Simulation summary

YGaCu2Te4 (P2/m, No. 10) by PET-OMat-S (machine-learned potential) → lowest optical phonon at the zone centre (negative if imaginary) -59.23 cm⁻¹
ZrNiCuSi2 (I-4m2, No. 119), +2.4% [100] uniaxial strain by r²SCAN+rVV10 → density of states within about 0.2 eV of the Fermi level 0.264 states/eV per atom
A15 V3Au (Pm-3n, No. 223) by DFT-r2SCAN → shear modulus 81 GPa
Ca5As4P4 (C2/m, No. 12) by derived from HSE06 and from an estimate of the branch point (r²SCAN) → shifted height of the branch point above the valence-band top 0.84 eV
LiMgPO4 (Pnma), at 300 K by DFT-r2SCAN → cubic forces at classical thermal displacements percent of harmonic 13, four phonon percent of heat carrying phonons scattering 11, tunnelling percent of conductivity 10
CuScSnTe3 (C2/m) by r²SCAN+rVV10 → field gradient Vzz (Cu) 1.08 ×10²¹ V/m², field gradient's asymmetry (Cu) 0.53, quadrupole coupling size (Cu) 5.74 MHz, highest NQR line (Cu) 3.00 MHz, field gradient Vzz (Sc) 0.91 ×10²¹ V/m², field gradient's asymmetry (Sc) 0.09
Cu2SiS3(10-2) surface (P21/c, No. 14) by DFT-r2SCAN → surface energy 0.4 J/m2
Y8GeAs4S3 (R-3m, No. 166), neutral Y vacancy (next to 3 As, 1 Ge and 2 S), 32-atom supercell by DFT-r2SCAN → density of states within about 0.4 eV of the Fermi level 0.206 states/eV per atom
P31c Si3N4(10-10) on Pnma Sb2S3(100) by r²SCAN+rVV10 → work of separation 1.10 J/m², shortest distance across 2.04 Å, interface dipole 0.396 eV
VCuAu (P4/nmm, No. 129) by DFT-r2SCAN → resistivity times mean free path along worst axis 18.3 ×10⁻¹⁶ Ω m²
Ti2RhIrAs2 (Pm, No. 6), C-for-As substitution, Wyckoff position 1b at (0.12, 0.5, 0.88) by r²SCAN with HSE06 band edges (remark: further charges may be stable) → emission width at 300 K (electron capture at charge 0) 0.36 eV
Hf2Ni4GaAl (P-3m1, No. 164) by DFT-r2SCAN → states at the Fermi level per eV per atom of its element (Hf 5d) 0.71, states at the Fermi level per eV per atom of its element (Ni 3d) 0.36, states at the Fermi level per eV per atom of its element (Ga 4s) 0.022, states at the Fermi level per eV per atom of its element (Ga 4p) 0.55, states at the Fermi level per eV per atom of its element (Al 3p) 0.59
film of ScNiBi(100) (F-43m) on Ba4Ta2O9(10-12) (P63/m) by r²SCAN+rVV10 with HSE06 band edges → valence offset (film less substrate) 3.62 eV, conduction offset (film less substrate) -1.78 eV
LaTiP2 (R-3m, No. 166) by DFT-r2SCAN → unscreened plasma energy of free electrons 3.91 eV, least unscreened plasma energy over polarisations 3.82 eV, lowest plasmon 16.07 eV, sunlight absorbed by an opaque piece 55 %, daylight through a 10 nm film 32 %, width of hyperbolic range 0.00 eV
silicon monotelluride (SiTe) (Cmc21, No. 36) by HSE06 + spin-orbit coupling → undoped Seebeck coefficient with scattering by density of states (600 K) -728 μV/K, undoped Seebeck coefficient with scattering by density of states (900 K) -508 μV/K
Ag2SnTe2S (Cmc21, No. 36), holes by r²SCAN + spin-orbit coupling (remark: The undoped crystal's own electrons and holes change the coefficient by 10 μV/K or more up to 10¹⁹ per cm³ at 300 K, up to 10²⁰ at 600 K and up to 10²⁰ at 900 K, and the second set's often at heavier doping and lower temperature too. Those values, of which some even have their sign reversed, hang on the gap, and on giving electrons and holes the same relaxation time. r2SCAN usually makes a gap too narrow. HSE06 gives these bands a gap of 0.52 eV) → Seebeck coefficient at 600 K (doping 1e+18 per cm³) -105 μV/K, Seebeck coefficient at 600 K (doping 1e+19 per cm³) 29 μV/K, Seebeck coefficient at 600 K (doping 1e+20 per cm³) 248 μV/K, Seebeck coefficient at 600 K (doping 1e+21 per cm³) 83 μV/K
beryllium sulfide (BeS) (P-3m1, No. 164), -3% biaxial (0001) strain at constant perpendicular cell length by HSE06+D3 → lowest optical phonon at the zone centre (negative if imaginary) 176.9 cm⁻¹
CoSb2O4 (P42/m) by r²SCAN+U → net magnetic moment 0.0 μB/atom
Ca2MgPt4Ga3 (P-4m2) by DFT-r2SCAN (remark: metallic, and in good metals electrons carry most of the heat) → bulk over shear modulus 3.09, longitudinal sound speed 4.05 km/s, transverse sound speed 1.93 km/s, mean sound speed 2.17 km/s, Debye temperature 243 K, minimum lattice thermal conductivity 0.62 W/(m K)
ferric chloride (FeCl3) (P312, No. 149) by r²SCAN+U+rVV10 → mean on site force constant (Fe) 146 N/m, mean on site force constant (Cl) 87 N/m
K3Sr2IrO6 (C2/m, No. 12) by DFT-r2SCAN → formation energy -1.9 eV/atom
tantalum dioxide (TaO2) (I41/a, No. 88), holes by HSE06 + spin-orbit coupling → Seebeck coefficient at 900 K (doping 1e+18 per cm³) -125 μV/K, Seebeck coefficient at 900 K (doping 1e+19 per cm³) 578 μV/K, Seebeck coefficient at 900 K (doping 1e+20 per cm³) 414 μV/K, Seebeck coefficient at 900 K (doping 1e+21 per cm³) 218 μV/K
YSbSi2As8Te6 (P3, No. 143), H interstitial by r²SCAN+rVV10, against HSE06's band edges → defect's donor level, below the conduction-band bottom 0.91 eV, defect's acceptor level, above the valence-band top 0.58 eV, defect's deepest level, from the nearer band edge 0.58 eV, formation energy of interstitial H⁺ at the valence-band top 0.93 eV
CuU3O10 (P-1, No. 2) by r²SCAN+U → electrons per atom (filled shells, Cu 3d) 9.1, band centre from the valence band top (filled shells, Cu 3d) -3.31 eV, electrons per atom (filled shells, U 6d) 1.6, band centre from the valence band top (filled shells, U 6d) -3.68 eV, electrons per atom (filled shells, U 5f) 2.5, band centre from the valence band top (filled shells, U 5f) -2.30 eV